Computed values

According to WC, BeTe [F-43m, no. 216] (-1.2% uniaxial strain along [110]) has a hole mass (harmonic mean over directions) of 0.285 m_e.
At the r2SCAN+rVV10 level, BiSc2F3 [P63/mmc] shows a volume of 17 Å³/atom.